Computed values

compound; symmetry; theory; result
sanguite (CuKCl3); P2_1/c; r²SCAN; "1D u_rms(K) at 298 K 0.174 Å; 1D u_rms(Cu) at 298 K 0.153 Å; 1D u_rms(Cl) at 298 K 0.158 Å"
ordered BaTe0.8Se0.2; Immm; r2SCAN+rVV10; "1D u_rms(Ba) at 298 K 0.112 Å; 1D u_rms(Te) at 298 K 0.111 Å; 1D u_rms(Se) at 298 K 0.118 Å"
Sr2Ni(SeO3)2Cl2; P21/c; r2SCAN+U; "1D u_rms(Sr) at 298 K 0.107 Å; 1D u_rms(Ni) at 298 K 0.089 Å; 1D u_rms(Se) at 298 K 0.089 Å; 1D u_rms(Cl) at 298 K 0.121 Å; 1D u_rms(O) at 298 K 0.112 Å"
TaSe3; P2_1/m; r2SCAN+rVV10; "1D u_rms(Ta) at 298 K 0.075 Å; 1D u_rms(Se) at 298 K 0.085 Å"
Cu2(OH)3Cl; Pnma; r²SCAN; "1D u_rms(Cu) at 298 K 0.097 Å; 1D u_rms(O) at 298 K 0.103 Å; 1D u_rms(H) at 298 K 0.160 Å; 1D u_rms(Cl) at 298 K 0.121 Å"
Zn2GeS4; I-42m; r²SCAN; "1D u_rms(Zn) at 298 K 0.107 Å; 1D u_rms(Ge) at 298 K 0.091 Å; 1D u_rms(S) at 298 K 0.099 Å"
Re2GdBa3O9; P6_3/mmc; r²SCAN; "1D u_rms(Ba) at 298 K 0.094 Å; 1D u_rms(Gd) at 298 K 0.061 Å; 1D u_rms(Re) at 298 K 0.058 Å; 1D u_rms(O) at 298 K 0.107 Å"
Cr2F7; Imma; r2SCAN+U; "1D u_rms(Cr) at 298 K 0.095 Å; 1D u_rms(F) at 298 K 0.135 Å"
shandite-type Tl2Pd3S2; -; r²SCAN; "1D u_rms(Pd) at 298 K 0.112 Å; 1D u_rms(Tl) at 298 K 0.124 Å; 1D u_rms(S) at 298 K 0.110 Å"
α-NaFeO2-type HfSrN2; -; r²SCAN; "1D u_rms(Sr) at 298 K 0.068 Å; 1D u_rms(Hf) at 298 K 0.065 Å; 1D u_rms(N) at 298 K 0.068 Å"
InSiTe; R-3m; r2SCAN+rVV10; "1D u_rms(In) at 298 K 0.128 Å; 1D u_rms(Si) at 298 K 0.109 Å; 1D u_rms(Te) at 298 K 0.127 Å"
MgGeF6; R-3; r²SCAN; "1D u_rms(Mg) at 298 K 0.082 Å; 1D u_rms(Ge) at 298 K 0.073 Å; 1D u_rms(F) at 298 K 0.105 Å"
Cs2Mo3O10; C2/c; r²SCAN; "1D u_rms(Cs) at 298 K 0.174 Å; 1D u_rms(Mo) at 298 K 0.141 Å; 1D u_rms(O) at 298 K 0.187 Å"
DySCl; P2_1/c; r²SCAN; "1D u_rms(Dy) at 298 K 0.085 Å; 1D u_rms(S) at 298 K 0.091 Å; 1D u_rms(Cl) at 298 K 0.128 Å"
CuY2KS4; Cmcm; r²SCAN; "1D u_rms(K) at 298 K 0.130 Å; 1D u_rms(Y) at 298 K 0.084 Å; 1D u_rms(Cu) at 298 K 0.109 Å; 1D u_rms(S) at 298 K 0.092 Å"
Co3TeO8; P6_3mc; r2SCAN+U; "1D u_rms(Co) at 298 K 0.053 Å; 1D u_rms(Te) at 298 K 0.050 Å; 1D u_rms(O) at 298 K 0.066 Å"
WSn3O6; C2/c; r2SCAN+rVV10; "1D u_rms(Sn) at 298 K 0.114 Å; 1D u_rms(W) at 298 K 0.087 Å; 1D u_rms(O) at 298 K 0.119 Å"
chalcopyrite CuAlS2; I-42d; r²SCAN; "1D u_rms(Cu) at 298 K 0.119 Å; 1D u_rms(Al) at 298 K 0.088 Å; 1D u_rms(S) at 298 K 0.087 Å"
C14 Mg2Y; P6_3/mmc; r²SCAN; "1D u_rms(Y) at 298 K 0.111 Å; 1D u_rms(Mg) at 298 K 0.110 Å"
CdNa2Cl4; Pbam; r²SCAN; "1D u_rms(Na) at 298 K 0.174 Å; 1D u_rms(Cd) at 298 K 0.131 Å; 1D u_rms(Cl) at 298 K 0.139 Å"
ScSr3P3; Pnma; r2SCAN+rVV10; "1D u_rms(Sr) at 298 K 0.103 Å; 1D u_rms(Sc) at 298 K 0.090 Å; 1D u_rms(P) at 298 K 0.099 Å"
Cr3FeZn2O8; R-3m; r2SCAN+U; "1D u_rms(Zn) at 298 K 0.071 Å; 1D u_rms(Fe) at 298 K 0.065 Å; 1D u_rms(Cr) at 298 K 0.057 Å; 1D u_rms(O) at 298 K 0.067 Å"
MgCs2H4; Pnma; r²SCAN; "1D u_rms(Cs) at 298 K 0.179 Å; 1D u_rms(Mg) at 298 K 0.153 Å; 1D u_rms(H) at 298 K 0.250 Å"
ordered In0.5Al0.5As; R3m; r2SCAN+rVV10; "1D u_rms(In) at 298 K 0.107 Å; 1D u_rms(Al) at 298 K 0.097 Å; 1D u_rms(As) at 298 K 0.095 Å"